Crystal; Space group; Case; Functional; Result
Ba3Cu2O4F2; I4/mmm, tetragonal; -; DFT (r2SCAN); "rms displacement at 298 K (F, c) 0.115 Å; rms displacement at 298 K (F, perpendicular to c) 0.140 Å"
CrRh; Pmma; +5.4% shear strain between [010] and [001]; DFT (r2SCAN); "mean distance to the nearest neighbour 2.523 Å; shortest distance from Rh to its first shell of neighbours 2.523 Å; longest distance from Rh to its first shell of neighbours 2.835 Å"